DFT results

Q: What does GGA-PBEsol give for tetragonal MgCdS2 in I-42d?
A: The cell volume is 377.6 Å³, the number of formula units Z is 4 and the volume per atom is 23.60 Å³.